Computed values

r2SCAN meta-GGA gives AgSSe$_{2}$SrY (Cmcm) a hydrostatic pressure coefficient of the energy gap of -39.5 meV/GPa, a calculated volume deformation potential of the band gap a$_{V}$ of 2.10 eV, a calculated hydrostatic deformation potential of the lowest direct gap (dE/d ln V) of 0.72 eV and a bulk modulus (K) of 53.2 GPa.
r2SCAN meta-GGA predicts that Hf$_{5}$P$_{6}$ (C2/m) has an elastic constant C$_{11}$ of 217 GPa, an elastic constant C$_{12}$ of 51.2 GPa, an elastic constant C$_{13}$ of 74.7 GPa, an elastic constant C$_{22}$ of 217 GPa, an elastic constant C$_{23}$ of 72.6 GPa and an elastic constant C$_{33}$ of 199 GPa.
DFT (PBEsol) predicts that BeHg3S2Se2 (Fmm2) (-1% biaxial strain in the (001) plane) has an atomic volume of 23.3 Å³/atom.
HSE06 hybrid DFT predicts that Mg2Zn4Se5Te (Cm) has an atomic volume of 25.1 Å³/atom.
r2SCAN+rVV10 with HSE06 band edges gives P on Al's site in K3AlP2 (P-1) (site 2i at 0.34 0.61 0.99, in the growth that favours it most) a midgap formation energy of 1.22 eV.
HSE06 hybrid DFT predicts that Ir5Rh4Co (P4/mmm) has a density of electronic states g(E) within roughly 0.2 eV on either side of the Fermi level of 0.718 states/eV per atom, an electron spin polarization in an energy window around E$_{F}$ of 1.93 % and a largest local spin magnetic moment μ$_{spin}$ of 2.208 μ_B.
r2SCAN+rVV10 predicts that CoSe$_{4}$V (Pmn2$_{1}$) has a net spin moment of 0.06 Bohr magnetons per atom.
r2SCAN meta-GGA gives Au$_{5}$Y$_{2}$Zn$_{3}$ (Cmc2$_{1}$) an ω$_{p}$ of 3.42 eV, a r.m.s. Fermi speed of 4.44 ×10⁵ m/s, an interconnect figure of merit ρλ of 20.1 ×10⁻¹⁶ Ω m², a lowest free-carrier plasma energy of 2.22 eV, a largest principal plasma frequency of 4.53 eV and a ρλ product along the best axis of 12.0 ×10⁻¹⁶ Ω m².
r2SCAN meta-GGA gives MoRh$_{2}$ (Pnma) a reflectance at 450 nm of 68 %, a reflectance at 550 nm of 68 %, a reflectance at 633 nm of 66 % and a reflectance at 650 nm of 66 %.
r2SCAN meta-GGA predicts that Zr2WMo3 (R-3m) has an elastic constant C$_{11}$ of 294 GPa, an elastic constant C$_{12}$ of 157 GPa, an elastic constant C$_{13}$ of 154 GPa, an elastic constant C$_{33}$ of 311 GPa, an elastic constant C$_{44}$ of 66.6 GPa and an elastic constant C$_{14}$ of 7.7 GPa.
r2SCAN meta-GGA gives AuS$_{2}$Tl (P2/c) (spin-unpolarized) a formation energy from the elements of -0.21 eV atom⁻¹.
r2SCAN meta-GGA predicts that Hf$_{5}$In$_{2}$Mo (I4/mmm) has a molybdenum electric field gradient (V$_{zz}$) of 10.4 ×10²¹ V/m², a Mo quadrupolar asymmetry parameter η$_{Q}$ of 0.02, a Mo NQCC (absolute value) of 5.53 MHz, a max. NQR freq. (Mo) of 1.66 MHz, an indium electric field gradient (V$_{zz}$) of -5.89 ×10²¹ V/m² and an In quadrupolar asymmetry parameter η$_{Q}$ of 0.04.